Calculated properties

## IrPt5 (C2/m), at 16 GPa
DFT-PBEsol results
density of states within about 0.2 eV of the Fermi energy: 1.448 states/eV per atom